DFT results

We ran r2SCAN on hexagonal Hf$_3$MnAl$_3$Ge$_2$ (space group P$\bar{6}$2m) (remark: The state that began with all its spins parallel has lost its moments, and lies 2.8 meV per spin above this order in r2SCAN, which is far less than parallel spins do in the model. So its spins don't follow the model, and none of these values can be relied on) and found that its Weiss temperature θ$_W$ is -166 K. When substitutional C on the O site in lithiowodginite (LiTa$_3$O$_8$) (8f site at (0.12, 0.2, 0.6)) is calculated with HSE06 (remark: further charges may be stable), the transition level ε(2+/4+) measured from the VBM is 2.96 eV, the transition level ε(2+/4+) measured down from the CBM is 1.98 eV, the transition level ε(2-/2+) measured from the VBM is 3.24 eV and the transition level ε(2-/2+) measured down from the CBM is 1.70 eV. When monoclinic Y$_2$WCrSi$_2$C (space group Cm) is calculated with r2SCAN, the formation energy from the elements is -0.6 eV/atom. When orthorhombic MgVO$_3$ (space group Pnma) is calculated with HSE06, the calculated smallest direct band-gap energy E$_g$,dir is 2.04 eV. We ran r²SCAN+rVV10 on monoclinic CsAgPSe$_3$ (space group P2$_1$/c) and found that its phosphorus electric field gradient (V$_{zz}$) is -0.24 ×10²¹ V/m² and its EFG asymmetry (P) is 0.60. We ran r2SCAN on orthorhombic Ba$_2$Sn$_3$Ge (space group Pmm2) and found that its partial DOS of Ba 5d states at E$_F$ per eV and Ba atom is 0.37, its partial DOS of Sn 5s states at E$_F$ per eV and Sn atom is 0.089, its partial DOS of Sn 5p states at E$_F$ per eV and Sn atom is 0.35, its partial DOS of Ge 4s states at E$_F$ per eV and Ge atom is 0.10 and its partial DOS of Ge 4p states at E$_F$ per eV and Ge atom is 0.35. When monoclinic BaNbS$_4$ (space group C2/c) is calculated with r²SCAN+rVV10, the barium electric field gradient (V$_{zz}$) is 6.46 ×10²¹ V/m², the EFG asymmetry (Ba) is 0.60, the magnitude of C$_Q$(Ba) is 36.9 MHz, the highest Ba NQR frequency is 19.5 MHz, the niobium electric field gradient (V$_{zz}$) is 13.0 ×10²¹ V/m² and the EFG asymmetry (Nb) is 0.56. When CaYAsS (space group R3m) is calculated with PBEsol, the softest optical mode frequency at q = 0 (negative if unstable) is 141.0 cm^-1, the average κ$_L$ at room temperature is 7.878 W/mK, the phonon thermal conductivity perpendicular to the c-axis at room temperature is 8.663 W/mK, the κ$_L$ along the c axis at room temperature is 6.308 W/mK and the average lattice thermal conductivity of the isotopically pure crystal at room temperature is 7.986 W/mK. We ran HSE06 on X2-Er$_2$SiO$_5$(1 0 $\bar{1}$) (O-terminated, with O and Er beneath, from the bulk band edges) (remark: 4f levels left out) and found that its surface ionization energy is 8.3 eV. When triclinic K$_4$In$_2$S$_5$ (space group P$\bar{1}$) is calculated with r²SCAN+rVV10, the centre of gravity of the occupied S 3p states with respect to the top of the valence band is -1.30 eV. When hexagonal Mn$_3$Fe$_2$Ge$_3$ (space group P6$_3$/mcm) is calculated with r²SCAN + SOC, the spin magnetisation is 1.55 T. We ran r²SCAN+U on monoclinic Mn$_2$Si(P$_2$O$_7$)$_2$ (space group C2/c) (calculated at 600 K) and found that its upper cut-off frequency enclosing 50% of the integrated spectral thermal conductivity κ(ω) for 100 nm grains is 77 cm^-1 and its upper cut-off frequency enclosing 90% of the integrated spectral thermal conductivity κ(ω) for 100 nm grains is 615 cm^-1. When orthorhombic ZrPdAgAu (space group Pmn2$_1$) is calculated with r2SCAN, the atomic volume is 17 Å^3/atom. We ran HSE06 + SOC on rhombohedral AlSnSe (space group R$\bar{3}$m) and found that its thermopower of the undoped material at 600 K assuming DOS-proportional scattering is 48 μV K⁻¹ and its thermopower of the undoped material at 900 K assuming DOS-proportional scattering is 46 μV K⁻¹. When monoclinic Ca$_4$Pd$_4$Si$_3$(2 0 $\bar{1}$) (space group C2/c) (Ca-terminated, with Ca and Pd beneath) is calculated with r2SCAN, the isotropic part of the surface stress tensor (positive for tension) is 0.5 N/m. We ran r2SCAN on trigonal MnCo$_2$Ga$_3$ (space group P$\bar{3}$m1) and found that its formation energy from the elements is -0.1 eV/atom.